PBEsol run on scandium oxychloride [P4/nmm, no. 129] finished: cell volume = 98.25 Å³, number of atoms in the cell = 6
PBEsol run on zirconium diselenide [Pca21, no. 29] finished: cell volume = 268.6 Å³, number of atoms in the cell = 12
PBEsol run on TaSi [Cmmm, no. 65] finished: conventional cell volume = 61.66 Å³, number of atoms in the cell = 4
PET-OMat-S (machine-learned potential) run on LaMnZn2 [P4/mmm, no. 123] finished: unit cell volume = 79.11 Å³, number of atoms in the cell = 4, volume per atom = 19.78 Å³
r2SCAN run on AgCd2InS4 [I-42m, no. 121] finished: unit cell volume (Z = 2) = 399.7 Å³
PET-MAD-S 1.6 (machine-learned potential) run on LiPtGa2 [Fm-3m, no. 225] finished: volume of the conventional unit cell = 226.7 Å³, number of atoms in the cell = 16
LDA run on Pt4Si [I4/m, no. 87] finished: unit cell volume = 147.2 Å³, number of atoms in the cell = 10
RPBE run on B2PN [P-4m2] finished: unit cell volume = 35.67 Å³, number of formula units Z = 1, volume per atom = 8.918 Å³